DFT results

[DFT-r2SCAN] Sr3SmRhO6 in R-3c, at 600 K: κ_lat = 2.5 W/mK, lattice thermal conductivity without isotope scattering = 2.5 W/mK, κph with boundary scattering for 100 nm grains = 2.2 W/mK, lattice thermal diffusivity = 0.93 mm²/s, isochoric volumetric heat capacity = 2.73 MJ/(m³ K), mode-heat-capacity-weighted average anharmonic linewidth as a percentage of frequency = 4.3
[LAK] PdRh5Ti2 in No. 139: electronic density of states near the Fermi level (within about 0.2 eV) = 0.737 states/eV per atom
[r2SCAN+U] BaO8V3 in No. 2: first-neighbor distance r(V–O) = 1.66 Å, first-neighbor distance r(Ba–O) = 2.91 Å
[DFT-PBEsol] Y7Ni2TeSe in Imm2, +1% uniaxial strain along [001]: energy relative to the unstrained structure = 0.548 meV per atom, σ_uniaxial (tensile > 0) = 0.670 GPa
[r2SCAN with independent particles and r2SCANh's gap] stannite-type Cu2GeS4Zn, gap: own, wavelength: 589, thickness: 500: variation of the optical absorption onset with polarisation = 0.32 eV, linear absorption coefficient at a wavelength of 589 nm = 4.40 per μm, photovoltaic efficiency limit for an absorber thickness of 500 nm = 28.6 %, electronic contribution to the relative permittivity at the independent-particle level = 7.20; vs expt.: Cu2GeS4Zn (phase not stated): electronic permittivity 6.3 (Sellmeier extrapolation to infinite wavelength, spectroscopic ellipsometry)
[DFT-PBEsol] Br3RbTi in No. 194, -2.4% biaxial strain in the (11-20) plane (remark: doubtful): DOS spin polarization near EF = 70.80 %
[r2SCAN+U] Ga2O4V in No. 74, at 300 K: lattice thermal conductivity along the a axis = 23 W/mK, κph ∥ b = 23 W/mK, phonon thermal conductivity parallel to c = 26 W/mK
[DFT-HSE06] BeZnSi2As4 in I-4, Si vacancy, site 2b at 0 0 0.5 (remark: further charges may be stable): double donor level (+2/+1) above Ev = 0.16 eV, double donor level (+2/+1) below Ec = 1.60 eV, donor level (+1/0) above Ev = 0.30 eV, donor level (+1/0) below Ec = 1.46 eV, transition level (0/−3) above Ev = 1.46 eV, transition level (0/−3) below Ec = 0.31 eV
[DFT-r2SCAN] CGaMoNb in No. 186: magnetization M = 0.0 Bohr magnetons per atom
[r2SCAN+rVV10] As3Ca3In in No. 62: effective mass of holes in the b direction = 0.41 m_e, effective hole mass along the crystallographic c axis = 0.46 m_e, hole effective mass along the a axis = 0.80 m_e
[DFT-r2SCAN] CaFeIn5 in P4/mmm: plasma energy = 3.41 eV, √⟨v_F²⟩ = 4.90 ×10⁵ m/s, ρ0λ product = 22.5 ×10⁻¹⁶ Ω m², ħω_p,min = 3.11 eV, highest plasma frequency ωp in any direction = 3.93 eV, figure of merit ρλ along the optimal transport axis = 17.3 ×10⁻¹⁶ Ω m²
[r2SCAN with HSE06 band edges] CaGeO5Si in No. 15, antimony on the germanium site: FWHM at 300 K of the luminescence from hole capture by a centre of charge -1 = 0.81 eV
[DFT-r2SCAN] TaRuPt2 in I4/mmm: volume-normalized absorption cross section of a small nanosphere in water (400–700 nm) = 8.0 μm²/μm³, volume-normalized absorption cross section of a small nanosphere in water (700–1350 nm) = 3.0 μm²/μm³
[DFT-r2SCAN] Co2Ni2Ta3Zr5 in No. 8: mean atomic volume = 17 A^3/atom
[r2SCAN+rVV10 with HSE06 band edges] BaSb2Se4 in No. 14, selenium vacancy, site 4e at 0.23 0.16 0.57 (remark: further charges may be stable): zero-phonon line for electron capture in charge state +1 = 0.99 eV, lattice reorganization energy λ (e⁻ capture, initial q = +1) = 0.47 eV, ⟨ħω⟩ (e⁻ capture, initial q = +1) = 12 meV, lower limit of the Huang-Rhys parameter for electron capture at q = +1 = 39.7, classical barrier height Eb for radiationless electron capture at defect charge +1 = 0.14 eV, PL peak position for radiative electron capture by the +1 charge state = 0.52 eV
[DFT-r2SCAN] Al2Cu2Se3Te in No. 5 (remark: signs depend on the cell's orientation): electro-optic coefficient r43 = 1.06 pm/V, electro-optic coefficient r63 = 0.91 pm/V, electro-optic coefficient r32 = 0.88 pm/V, electro-optic coefficient r52 = 0.76 pm/V, electro-optic coefficient r41 = 0.70 pm/V, electro-optic coefficient r22 = 0.68 pm/V
[DFT-r2SCAN] CSbY3 in No. 63: number of electrons outside the atoms per formula unit = 0.09
[DFT-r2SCAN] MnNiP6 in No. 12: net magnetization = 0.094 T, Fermi-level spin polarization = -88 %
[DFT-r2SCAN] Zr3Mn8Al in P3m1: average Bader charge of Zr = 1.19 e, average Bader charge of Mn = -0.47 e, average Bader charge of Al = 0.20 e
[r2SCAN+U] CuMg31O32 in No. 123: electric field gradient Vzz at Cu = 27.1 ×10²¹ V/m², ηQ(Cu) = 0.00, absolute value of the nuclear quadrupole coupling constant of copper = 144 MHz, frequency of the uppermost Cu NQR line = 72.0 MHz
[r2SCAN+rVV10] Ag3Bi3MnSe8 in No. 166: bulk elastic modulus = 56 GPa
[DFT-r2SCAN] KLi2As in Pmmn, at 300 K: lattice contribution to the thermal conductivity along a within one grain of size 100 nm = 3.1 W/mK, b-axis κph within one 100 nm crystallite = 1.8 W/mK, lattice thermal conductivity along the c axis within a single 100 nm grain = 1.1 W/mK
[r2SCAN+rVV10] C30H18CuN2O8Re2S10 in No. 2: mean atomic volume = 12 A^3/atom
[DFT-r2SCAN] IrNbOs in No. 141: bulk elastic modulus = 311 GPa